Calculated properties

[r2SCAN] Sc4AlN3(190) slab (Cmcm, No. 63): electron work function = 2.9 eV
[r2SCAN] tetragonal WB(001) slab: electron work function = 4.6 eV